Compound, Space group, Method, Formation energy [eV per atom]
LaPtCu2, "R3m, rhombohedral", DFT-PBEsol, -0.46